W3Nb2Ta (No. 12) was studied in PET-OMat-S (machine-learned potential), where its cell volume V equals 411.2 Å³, its number of atoms in the cell equals 24 and its volume per atom equals 17.13 Å³.
Within SevenNet-0 (machine-learned potential), Ti2HfC3 (No. 164) is found to have a cell volume V of 66.36 Å³, a number of atoms in the cell of 6 and a volume per atom of 11.06 Å³.
RbInTe2 (I4/mcm) was studied in DFT-PBEsol, where its cell volume V (16 atoms) equals 561.7 Å³.
Within DFT (r2SCAN), Fe3MgB2 (No. 181) is found to have a cell volume V of 187.2 Å³ and a number of formula units Z of 3.
VMnCs2F6 (No. 51) was studied in r2SCAN+U, where its cell volume V equals 375.4 Å³, its number of formula units Z equals 2 and its volume per atom equals 18.77 Å³.
Within DFT (r2SCAN), Au2I4BrCl (No. 6) is found to have a cell volume V (8 atoms) of 292.4 Å³ and a volume per atom of 36.56 Å³.
Within r2SCAN+rVV10, GaMo3B3 (No. 63) is found to have a cell volume V (28 atoms) of 302.1 Å³.
Ba2MgMoO6 (Fm-3m) was studied in r2SCAN+U, where its cell volume V (Z = 4) equals 531.2 Å³.
Within PBE+D3(BJ), HfSTe (No. 160) is found to have a cell volume V (hexagonal axes) of 228.1 Å³, a number of atoms in the cell of 9 and a volume per atom of 25.34 Å³.
B2 OsTi (No. 221) was studied in PBE0, where its cell volume V equals 29.02 Å³ and its number of formula units Z equals 1.
FeBi2ScO6 (No. 146) was studied in r2SCAN+rVV10 (remark: not the ground state), where its cell volume V (hexagonal axes) equals 388.4 Å³ and its number of formula units Z equals 3.
Within DFT (LDA), NiMoTi2 (No. 225) is found to have a cell volume V of 218.1 Å³ and a number of formula units Z of 4.
Within PET-OMAD-S+D3(BJ) (machine-learned potential), Si5C3 (No. 121) is found to have a cell volume V (16 atoms) of 194.1 Å³.
Ga5In3N8 (No. 156) was studied in PET-OMAD-S+D3(BJ) (machine-learned potential), where its cell volume V equals 202.6 Å³ and its number of formula units Z equals 1.
NbLuS4 (No. 88) was studied in DFT-PBEsol, where its cell volume V (24 atoms) equals 510.0 Å³.
Within DFT (r2SCAN), NbGe (No. 198) is found to have a cell volume V (8 atoms) of 135.5 Å³.